DFT results

r2SCAN+rVV10 with HSE06 band edges gives the tetragonal TiAl(110)/cubic ZnS(110) contact (remark: this method failed a lab check: a barrier's change between two metals on one substrate) an electron Schottky barrier of 1.14 eV and a hole Schottky barrier of 2.26 eV. r2SCAN with HSE06 band edges predicts that CdS(000-1) contacted by Zr (remark: this method failed a lab check: a barrier's change between two contacts on one III–V crystal; this method failed a lab check: a barrier's change between two nitrides or other such compounds on Si or Ge) has an electron Schottky barrier of -0.45 eV and a hole Schottky barrier of 2.62 eV. r2SCAN with hybrid band edges predicts that GaN covered by Si0.6Al0.4O1.8 (remark: a learned potential made the glass; this method failed a lab check: barrier for electrons) has a CBO (Si0.6Al0.4O1.8 relative to GaN) of 4.017 eV. r2SCAN+rVV10 with HSE06 band edges gives the hexagonal Zr(10-11)/orthorhombic BaCl2(101) contact (remark: this method failed a lab check: a barrier's change between two metals on one substrate) an electron Schottky barrier of 0.81 eV and a hole Schottky barrier of 5.44 eV. r2SCAN+rVV10 with HSE06 band edges predicts that BaWO4(101) (scheelite type) with a Ni(111) overlayer has an electron Schottky barrier of 2.17 eV. r2SCAN+rVV10 with HSE06 band edges predicts that Pm-3m YAg(100) on P4/nmm SrHCl(001) (remark: this method failed a lab check: a barrier's change between two metals on one substrate) has an electron Schottky barrier of 0.69 eV and a hole Schottky barrier of 4.35 eV. r2SCAN+rVV10 with HSE06 band edges predicts that the rutile IrO2(100)/rock-salt NaH(100) contact (remark: this method failed a lab check: a barrier's change between two metals on one substrate) has an electron Schottky barrier of 4.20 eV and a hole Schottky barrier of 0.70 eV. r2SCAN with HSE06 band edges gives Si(111) contacted by IrGe an electron Schottky barrier of 0.69 eV and a hole Schottky barrier of 0.43 eV. r2SCAN+rVV10 with HSE06 band edges gives the hexagonal Ho(0001)/monoclinic Y2SiO5(11-1) contact, fit 2 (remark: this method failed a lab check: a barrier's change between two metals on one substrate; 4f levels left out) an electron Schottky barrier of 1.47 eV and a hole Schottky barrier of 5.09 eV. r2SCAN with HSE06 band edges gives Ge(110) contacted by Au2Ga (remark: this method failed its lab check) an electron Schottky barrier of 0.74 eV and a hole Schottky barrier of -0.09 eV. r2SCAN+rVV10 with HSE06 band edges gives Li2CO3(001) (zabuyelite type) with a Pb(111) overlayer an electron Schottky barrier of 3.39 eV. r2SCAN+rVV10 with HSE06 band edges gives the cubic LaTe(100)/chalcopyrite CuBS2(110) contact (remark: this method failed a lab check: a barrier's change between two metals on one substrate) an electron Schottky barrier of 0.847 eV and a hole Schottky barrier of 1.89 eV. r2SCAN+rVV10 with HSE06 band edges predicts that the hexagonal Ho(10-10)/cubic CdS(110) contact (remark: this method failed a lab check: a barrier's change between two metals on one substrate; 4f levels left out) has an electron Schottky barrier of -0.191 eV and a hole Schottky barrier of 2.30 eV. r2SCAN+rVV10 with HSE06 band edges predicts that PtS2 monolayer/Ca2N (remark: the sheet didn't stay whole; this method failed a lab check: a barrier's change between two contacts, against spectra) has an electron Schottky barrier of 0.936 eV and a hole Schottky barrier of 1.71 eV. r2SCAN+rVV10 with HSE06 band edges predicts that the cubic Co2MnSi(110)/cubic SiC2N4(110) contact (remark: this method failed a lab check: a barrier's change between two metals on one substrate) has an electron Schottky barrier of 2.57 eV and a hole Schottky barrier of 2.99 eV. r2SCAN with HSE06 band edges predicts that Ho on AlN(000-1) (remark: this method failed its lab check; 4f levels left out) has an electron Schottky barrier of 1.78 eV and a hole Schottky barrier of 3.83 eV.